Computed values

RbGaCr2O8 (C2/m), O vacancy, site 8j at 0.02 0.25 0.33, in equilibrium with the phases into which the crystal would decompose by r2SCAN with HSE06 band edges (remark: further charges may be stable) -> energy of formation for net charge +2 with the electron chemical potential at the VBM -1.92 eV, energy of formation for net charge +1 with the electron chemical potential at the VBM -0.07 eV, energy of formation for net charge 0 with the electron chemical potential at the VBM 3.48 eV
RbNbO3 (P4mm, no. 99), rubidium-site vacancy (V_Rb), under the most favorable growth conditions for the defect by r2SCAN with HSE06 band edges (remark: further charges may be stable) -> energy of formation for net charge -1 with the electron chemical potential at the VBM 2.36 eV
BaZnO2 (P3_121, no. 152), aluminum incorporated on the zinc sublattice (Al_Zn), under the most favorable growth conditions for the defect by r2SCAN with HSE06 band edges (remark: further charges may be stable) -> energy of formation for net charge +1 with the electron chemical potential at the VBM -2.53 eV, energy of formation for net charge 0 with the electron chemical potential at the VBM 1.38 eV
β-Ge3N4, oxygen incorporated on the nitrogen sublattice (O_N), Wyckoff position 2c (1/3, 2/3, 0.25), in equilibrium with the host's decomposition products by r2SCAN with HSE06 band edges -> energy of formation for net charge +1 with the electron chemical potential at the VBM -1.53 eV, energy of formation for net charge 0 with the electron chemical potential at the VBM 1.90 eV, energy of formation for net charge -1 with the electron chemical potential at the VBM 4.35 eV
bixbyite In2O3 (Ia-3, no. 206), silicon incorporated on the indium sublattice (Si_In), 8a site at x = 0, y = 0, z = 0, growth conditions giving the lowest defect formation energy by r2SCAN with HSE06 band edges (remark: further charges may be stable) -> energy of formation for net charge +1 with the electron chemical potential at the VBM -1.32 eV, energy of formation for net charge 0 with the electron chemical potential at the VBM 1.25 eV
Cu2Ga2Se3S (C2, no. 5), copper-site vacancy (V_Cu), under the most favorable growth conditions for the defect by r2SCAN with HSE06 band edges -> energy of formation for net charge 0 with the electron chemical potential at the VBM 0.44 eV, energy of formation for net charge -1 with the electron chemical potential at the VBM 0.48 eV
Sb4Se3S3 (Pmc2_1, no. 26), interstitial selenium (Se_i), under the most favorable growth conditions for the defect by r2SCAN+rVV10 with HSE06 band edges (remark: further charges may be stable) -> energy of formation for net charge +4 with the electron chemical potential at the VBM -0.45 eV, energy of formation for net charge +3 with the electron chemical potential at the VBM -0.36 eV, energy of formation for net charge +2 with the electron chemical potential at the VBM 0.26 eV, energy of formation for net charge +1 with the electron chemical potential at the VBM 1.13 eV
Cu2Al2TeSe3 (C2, no. 5), tellurium-on-selenium antisite defect (Te_Se), 4c site at fractional coordinates (0.25, 0.26, 0.75), growth optimized for forming this defect by r2SCAN with HSE06 band edges -> energy of formation for net charge 0 with the electron chemical potential at the VBM 0.07 eV